When Sr<sub>3</sub>Zn<sub>3</sub>Al (Cmcm, #63) (spin-orbit: if heavy) is calculated with phonons alone in r2SCAN, at 300 K, the r2SCAN electron-phonon resistivity at 300 K, SOC-corrected where applicable is 59.63 μΩ-cm and the conduction-electron mean free path at 300 K calculated with r2SCAN plus any correction for spin-orbit interaction is 4.6 nm.
We ran phonons alone in r2SCAN, at 300 K on Pd<sub>5</sub>Cu<sub>2</sub>In<sub>2</sub> (Cmmm, #65) (spin-orbit: if heavy) and found that its r2SCAN electron-phonon resistivity at 300 K, SOC-corrected where applicable is 7.53 μΩ-cm and its conduction-electron mean free path at 300 K calculated with r2SCAN plus any correction for spin-orbit interaction is 23.3 nm.
We ran the Boltzmann equation for a metal (on r2SCAN's electron-phonon coupling, with PBEsol's spin-orbit correction) on ordered Hf<sub>0.5</sub>Zr<sub>0.5</sub>Si (Amm2, #38) (spin-orbit: if heavy) and found that its r2SCAN electron-phonon resistivity at 300 K, SOC-corrected where applicable is 13.98 μΩ-cm, its e-ph-limited resistivity at 300 K, minimised over current direction is 11.88 μΩ-cm, its ratio of the resistivity along the least conductive direction to that along the most conductive is 1.29, its conduction-electron mean free path at 300 K calculated with r2SCAN plus any correction for spin-orbit interaction is 19.4 nm, its Drude relaxation time at 300 K (r2SCAN, with any spin-orbit correction) is 27.9 fs and its electrical resistivity of a square nanowire 8 nm wide at 300 K (r2SCAN, with any SOC correction) is 36.2 μΩ-cm.